First-principles data

Task: estimate the r2SCAN with HSE06 band edges result for a thulium-for-zinc substitution in Zn₂GaO₂N (space group Cmc2₁) (in equilibrium with the phases into which the crystal would decompose) (remark: further charges may be stable).
Answer: formation energy (charge +1, Fermi level at VBM) -0.70 eV and formation energy (charge 0, Fermi level at VBM) 1.91 eV

Task: estimate the r2SCAN with HSE06 band edges result for substitutional copper in diamond cubic Si (space group Fd3̄m) (in the growth that favours it most).
Answer: formation energy (charge -1, Fermi level at VBM) 3.06 eV, formation energy (charge -2, Fermi level at VBM) 4.18 eV and formation energy (charge -3, Fermi level at VBM) 5.82 eV